Tl₄UO₂(CO₃)₃ (space group C2/c); r²SCAN; energy separation between the two lowest conduction bands: 0.00 eV; hole effective mass: 1.8 mₑ; DOS effective mass m*_DOS (holes): 1.8 mₑ; valence band effective density of states Nv at 300 K: 6.2e+19 cm^-3; VB1–VB2 splitting: 0.02 eV